Q: What does r²SCAN+U shifted to the HSE06 gap give for Ra2La2Mn4O11 [Cmmm]?
A: The zero-frequency electronic refractive index is 2.32, the optical permittivity ε_opt is 5.40, the optical constant n at 589 nm is 2.55, the double refraction at long wavelengths is 0.102, the birefringence at 589 nm is 0.180 and the E_onset (direct absorption, α = 1/μm) is 2.47 eV.

Task: estimate the r2SCAN result for W2Rh3Zn [P4/mmm, no. 123].
Answer: electronic density of states N(E_F) with SO coupling 0.49 per eV per atom and cohesive energy with SOC 5.68 eV/atom